First-principles data

With r2SCAN+rVV10, we obtain for AuAsO2 [C2, monoclinic] a bulk modulus of 43 GPa.
Calculations on La7O5F11 [C2, monoclinic] with PBEsol yield a density of 6.103 g/cm³, a mean distance to the nearest neighbour of 2.362 Å, a lattice constant a of 13.05 Å, a lattice constant b of 5.720 Å, a lattice constant c of 9.271 Å and a β of the conventional cell of 97.17 °.